Calculated properties

NbTeI (space group C2/m)
functional: r2SCAN+D4
total spin moment: 0.00 μB/formula unit

potassium iron oxide KFeO2 (space group I-42d)
functional: DFT (PBE)
net magnetic moment: 0.00 μB per formula unit

IrTe2Cl (space group P2_1/c)
functional: r2SCAN+rVV10
total spin moment: 0.00 μB per formula unit

rhenium telluride ReTe2 (space group P-1)
functional: vdW-DF-cx
total moment μ_tot: 0.00 μB per formula unit

Bi2SeS2 (space group P-3m1)
functional: DFT (r2SCAN)
net moment per formula unit: 0.00 μB

copper silver iridium bromide CuAgIrBr6 (space group R3)
functional: r2SCAN+D3(BJ)
remark: another spin order may be lower
magnetic moment: 1.00 μB per formula unit

RbRe3As2 (space group C2/m)
functional: DFT (r2SCAN)
total magnetic moment: 0.00 μB per formula unit

europium manganese antimonide EuMn2Sb2 (space group P3m1)
functional: hybrid DFT (HSE06)
remark: another spin order may be lower
magnetic moment per formula unit: 7.0 μB